Computed values

Formula, Space group, Functional, Hyperbolic window width [eV], Mean interband ε″ (800–2500 nm)
tetragonal PtIrSc2, P4/mmm, r2SCAN, 0.00, 25